According to PET-MAD, harmonic, on a structure that the potential relaxed and DFT didn't, BaMg2In2N4 (No. 83) has an upper-to-lower edge frequency ratio of the lowest phonon band gap (machine-learning potential, 1 if no gap) of 1.16, a ZPE (MLIP) of 57.1 meV atom⁻¹ and a vibrational entropy at 298 K by a learned potential of 209.7 J/(mol K).
At the r²SCAN level, CaMg2Au4Ga (No. 166) shows a ΔE_hull of 115 meV atom⁻¹, a cohesive energy (E_coh) of 3.29 eV/atom, a DOS(EF) of 0.33 per eV per atom, a bare electronic specific heat coefficient γ of 6.16 mJ/(mol K²), a crystallographic density Dx of 10.1 g/cm^3 and a formation enthalpy with spin-orbit coupling of -0.536 eV/atom.